At the r2SCAN with HSE06 band edges level, Al on C's site in 8H-SiC [P63mc] (site 2b at 1/3 2/3 0.22) (remark: further charges may be stable) shows a spectral width of the emission at T = 300 K (h⁺ capture, initial q = -1) of 0.41 eV.